r²SCAN gives MnWVTi in F-43m a 400–700 nm absorption cross section per volume of a sphere in water in the small-particle limit of 9.1 μm²/μm³ and a 700–1350 nm absorption cross section per volume of a sphere in water in the small-particle limit of 4.5 μm²/μm³.
r²SCAN predicts that Ga3Hg2Cu3Ge4Te16 in P-4 has a bulk modulus B of 31 GPa.
r²SCAN gives VLi4O4F in Cc an E_form of -2.65 eV per atom.
r2SCAN+rVV10 gives SnInCuSe4 in I-4 (calculated at 300 K) a median mean free path of heat carriers of 62 nm, a median group velocity vg of the heat carriers of 1.7 km/s and a median τ of heat-carrying phonons of 34 ps.
r²SCAN predicts that CuNb2C in P63/mmc has a bulk modulus B of 190 GPa.
r2SCAN+SOC predicts that ZrSeS in P3m1 has a valence-band ΔSO of 0.33 eV, a spin-orbit-induced spin splitting in the valence band of 0.00 meV and a spin splitting of the conduction band of 0.00 meV.
r²SCAN predicts that Zn5Cu4Ba2 in C2/m has an Im ε_inter at ħω = 3 eV of 7.6 and an Im ε_inter at ħω = 5 eV of 4.0.
r2SCAN+U gives CuNiFe4O8 in C2/m a B/G ratio of 2.73, a longitudinal wave velocity of 7.33 km/s, a sound velocity vT (shear mode) of 3.64 km/s, a vm of 4.08 km/s, a ΘD of 555 K and a κ_min of 1.7 W/(m K).
optB88-vdW+U gives anti-ThCr2Si2-type BiGd2O2 a DOS within ~0.4 eV of EF of 0.131 states/eV per atom, a spin polarisation of the electronic states near the Fermi level of -0.67 % and a largest single-site spin moment (m_max) of 6.844 Bohr magnetons.
HISS gives YAgSSe in R3m (using the NaYSSe cell parameters) (remark: without LO-TO splitting) a highest Γ-point phonon frequency of 249 cm^-1.
r²SCAN gives RhScBa2O6 in Fm-3m a Ba 5d partial density of states at the Fermi level per eV per Ba atom of 0.056, a Sc 3d partial density of states at the Fermi level per eV per Sc atom of 0.077, a Rh 4d partial density of states at the Fermi level per eV per Rh atom of 1.52 and an O 2p partial density of states at the Fermi level per eV per O atom of 0.23.
r²SCAN predicts that NiCuRu2 in P4mm (using the Ru2PtNi cell parameters) has a resistivity ρ at 300 K of 18.6 μΩ·cm.
r²SCAN gives Zn2LaGe2 in I4/mmm a density of states at the Fermi level of 0.28 per eV per atom.
r²SCAN gives RhCaSiN in P4/nmm a shear modulus of elasticity of 62.5 GPa, a modulus of elasticity of 161 GPa, a lateral contraction ratio ν of 0.29, a volumetric mass density of 4.92 g cm⁻³, a hydrostatic bulk modulus of 127 GPa and a universal anisotropy index A^U of 0.54.
r²SCAN predicts that Sc8N5 in R-3m has a number of electrons in occupied 3d states per Sc atom of 1.6, a mean energy of the filled scandium 3d states measured from the Fermi level of -2.66 eV, a number of electrons in occupied 2p states per N atom of 4.2 and a mean energy of the filled nitrogen 2p states measured from the Fermi level of -4.27 eV.
HSE06 predicts that B on Be's site next to Li on Be's site in wurtzite BeO in P63mc (remark: B_Be–Li_Be(-6) can rearrange into a lower defect; some electrons of B_Be–Li_Be(-6) may be the host's own; B_Be–Li_Be(-6) may not be converged) has a total magnetization for charge state q = -6 of 0 Bohr magnetons.
r²SCAN predicts that LiCeSi2 in Pnma has a maximum integrated spin magnetization within an atomic sphere of 0.95 Bohr magnetons.
r²SCAN gives SnCoLa4 in C2/m a theoretical energy band gap of 0.00 eV.
r2SCAN+rVV10 with HSE06 band edges gives an interstitial H atom in ordered Hg0.75Zn0.25S in P-43m (in the growth limit that most favours this defect) a defect formation enthalpy with the Fermi energy at midgap of 0.66 eV.
r²SCAN gives Sr3SiP4 in Pnma a square root of the a-axis mean-square displacement of P at 298 K of 0.096 Å, an rms vibrational amplitude of P in the b direction at 298 K of 0.093 Å and a root-mean-square displacement of phosphorus along the c axis at 298 K of 0.100 Å.
r2SCAN+rVV10 predicts that a P6/mmm TaB2(10-11)/P63/mmc Li3P(10-10) stack has a shortest film–substrate distance of 1.99 Å and a potential step due to the interface dipole of 1.93 eV.
r2SCAN+rVV10 with HSE06 band edges gives a film of Fm-3m Ag(100) on Fddd RuGa2(111) (remark: this method failed a lab check: a barrier's change between two metals on one substrate) an electron barrier height of 0.94 eV and a hole barrier height of -0.35 eV.
r²SCAN predicts that the interchange of one Pm atom and one Th atom in PdTh2Pm in Cmcm (charge: 0) has an energy cost of swapping two nearby atoms of 0.02 eV.
r2SCAN+rVV10 gives CeSe2S in P21/m an EFG tensor eigenvalue Vzz for S of -0.85 ×10²¹ V/m², a (Vxx − Vyy)/Vzz at the S site of 0.93, an unsigned quadrupole coupling constant (QCC) of S of 1.43 MHz and a highest nuclear quadrupole resonance frequency of sulfur of 0.811 MHz.
r2SCAN+rVV10 predicts that AgPmFr2Br6 in Fm-3m (remark: 4f levels left out) has a distance to the convex hull of 0.0 meV atom⁻¹, a volumetric mass density of 5.40 g cm⁻³ and a formation energy E_f calculated with spin–orbit coupling (SOC) of -1.786 eV per atom.
vdW-DF-cx gives AlIrTiSr in F-43m (remark: without LO-TO splitting) a highest Γ-point phonon frequency of 282 cm^-1.
the Bethe-Salpeter equation for an X-ray absorption spectrum (on r2SCAN's bands) predicts that N in R-3c has a Bethe–Salpeter N 1s photoabsorption cross section at the lowest-energy peak of 13.09 Mb.
r²SCAN predicts that BaOs4Sb12 in Im-3 has a mean formation energy of a set of vacancies of 2.07 eV.
r²SCAN gives a (100) slab of Zr2CuS4 in Fd-3m (Zr2S4 termination above Cu) a work function of 4.34 eV.
HSE06 gives CrCsTe2O8 in P-3 a theoretical energy band gap of 3.46 eV.
r²SCAN predicts that CuAg2Te2S6 in C2/m has a closest Cu–S contact distance of 2.31 Å, a closest Te–S contact distance of 2.59 Å and a closest Ag–S contact distance of 2.66 Å.
M05-2X predicts that Pb5HgSSe5 in R3 has a theoretical direct band gap of 4.122 eV.